* LiCuI2 [I-42d, tetragonal]: r²SCAN+rVV10 E above hull 30 meV per atom, cohesive energy (E_coh) 2.91 eV atom⁻¹, ρ 4.62 g/cm³, formation energy per atom including spin-orbit coupling -0.734 eV atom⁻¹
* Na3Pb2TaSe6 [C2/m, monoclinic]: r²SCAN+rVV10 E above hull 8 meV per atom, cohesive energy (E_coh) 3.84 eV atom⁻¹, ρ 6.23 g/cm³, formation energy per atom including spin-orbit coupling -0.953 eV atom⁻¹
* InTeAt [P21/c, monoclinic]: r²SCAN+rVV10 E above hull 0.0 meV per atom, ρ 6.19 g/cm³, formation energy per atom including spin-orbit coupling -0.401 eV atom⁻¹
* KRhH2F8 [P-1, triclinic]: r²SCAN+rVV10 E above hull 37 meV per atom, cohesive energy (E_coh) 3.46 eV atom⁻¹, ρ 3.12 g/cm³
* K2GeSe2S [C2/m, monoclinic]: r²SCAN+rVV10 E above hull 1 meV per atom, cohesive energy (E_coh) 3.44 eV atom⁻¹, ρ 3.16 g/cm³
* HgIn4I2Br2 [C2/m, monoclinic]: r²SCAN+rVV10 E above hull 34 meV per atom, cohesive energy (E_coh) 2.44 eV atom⁻¹, ρ 5.88 g/cm³, formation energy per atom including spin-orbit coupling -0.514 eV atom⁻¹
* Sr3CaV4O12 [Cm]: r²SCAN+U E above hull 29 meV per atom, ρ 5.13 g/cm³
* K2LiTl3Cl6 [C2/m]: r²SCAN+rVV10 E above hull 48 meV per atom, cohesive energy (E_coh) 3.21 eV atom⁻¹, ρ 4.44 g/cm³, formation energy per atom including spin-orbit coupling -1.633 eV atom⁻¹
* InBF4 (indium(I) tetrafluoroborate) [Pnma, orthorhombic]: r2SCAN E above hull 0.0 meV per atom, cohesive energy (E_coh) 4.74 eV atom⁻¹, ρ 3.62 g/cm³
* K2CoO2 [P21/c]: r²SCAN+U E above hull 7 meV per atom, ρ 2.95 g/cm³
* C15H14F2N2Si [P-1, triclinic]: r²SCAN+rVV10 E above hull 262 meV per atom, cohesive energy (E_coh) 5.05 eV atom⁻¹, ρ 1.49 g/cm³
* AlRuF6 [R-3, rhombohedral]: r2SCAN E above hull 43 meV per atom, cohesive energy (E_coh) 4.71 eV atom⁻¹, ρ 4.40 g/cm³
* ZnB9N [R-3m]: r2SCAN E above hull 1 meV per atom, cohesive energy (E_coh) 5.88 eV atom⁻¹, ρ 3.42 g/cm³
* post-perovskite sodium nickel fluoride: r²SCAN+U E above hull 14 meV per atom, ρ 4.18 g/cm³
* RbNa3(NO3)4 [R32, rhombohedral]: r2SCAN E above hull 22 meV per atom, cohesive energy (E_coh) 3.85 eV atom⁻¹, ρ 2.40 g/cm³
* CaMgGe2O6 [C2/c, monoclinic]: r2SCAN E above hull 70 meV per atom, cohesive energy (E_coh) 5.25 eV atom⁻¹, ρ 4.15 g/cm³
* Cs4Pm3BiS8 [R-3m, rhombohedral]: r²SCAN+rVV10 (remark: 4f levels left out) E above hull 0.0 meV per atom, ρ 4.90 g/cm³, formation energy per atom including spin-orbit coupling -1.823 eV atom⁻¹
* C20H34N4O8 [P-1, triclinic]: r²SCAN+rVV10 E above hull 96 meV per atom, cohesive energy (E_coh) 4.59 eV atom⁻¹, ρ 1.45 g/cm³
* Ca3SbP [C2/m, monoclinic]: r²SCAN+rVV10 E above hull 47 meV per atom, cohesive energy (E_coh) 3.84 eV atom⁻¹, ρ 3.24 g/cm³, formation energy per atom including spin-orbit coupling -1.240 eV atom⁻¹
* NaAgMoCl6 [P-31c, trigonal]: r²SCAN+U E above hull 33 meV per atom, ρ 3.33 g/cm³
* PbBi2Te2Se2 [R-3m]: r²SCAN+rVV10 E above hull 0.0 meV per atom, cohesive energy (E_coh) 3.10 eV atom⁻¹, ρ 7.73 g/cm³, formation energy per atom including spin-orbit coupling -0.347 eV atom⁻¹
* C24H16HgMn2N4S6Sb2 [P-1]: r²SCAN+rVV10 E above hull 160 meV per atom, cohesive energy (E_coh) 5.06 eV atom⁻¹, ρ 2.67 g/cm³, formation energy per atom including spin-orbit coupling -0.095 eV atom⁻¹
* TaSb3O8 [P1, triclinic]: r2SCAN E above hull 1 meV per atom, cohesive energy (E_coh) 5.15 eV atom⁻¹, ρ 7.01 g/cm³, formation energy per atom including spin-orbit coupling -1.948 eV atom⁻¹
* Li2HP3O9 [P1, triclinic]: r2SCAN E above hull 5 meV per atom, cohesive energy (E_coh) 5.01 eV atom⁻¹, ρ 2.71 g/cm³
* C12H13ClN2O [Pmn21]: r²SCAN+rVV10 E above hull 173 meV per atom, cohesive energy (E_coh) 4.89 eV atom⁻¹, ρ 1.37 g/cm³
* Cs4Ca3PuCl12 [Im-3m]: r²SCAN+U E above hull 5 meV per atom, ρ 3.34 g/cm³
* K2MoF5 [C2/c]: r²SCAN+U E above hull 0.0 meV per atom, ρ 3.18 g/cm³
* Sr3Co2TaO9 [C2]: r²SCAN+U E above hull 34 meV per atom, ρ 6.45 g/cm³, formation energy per atom including spin-orbit coupling -2.527 eV atom⁻¹
* Tl2CeMgSe4 [P2/m, monoclinic]: r²SCAN+rVV10 E above hull 33 meV per atom, cohesive energy (E_coh) 3.94 eV atom⁻¹, ρ 6.68 g/cm³, formation energy per atom including spin-orbit coupling -1.194 eV atom⁻¹
* α-barium pentafluoroaluminate: r2SCAN E above hull 0.0 meV per atom, cohesive energy (E_coh) 5.50 eV atom⁻¹, ρ 4.59 g/cm³; vs lab value: density 4.53 g/cm³ (α, orthorhombic, powder)
* CH6Br3MnP [P1]: r²SCAN+rVV10 E above hull 0.0 meV per atom, cohesive energy (E_coh) 3.26 eV atom⁻¹, ρ 2.94 g/cm³
* Rb2CdMnF6 [Fm-3m, cubic]: r²SCAN+U E above hull 0.0 meV per atom, ρ 4.64 g/cm³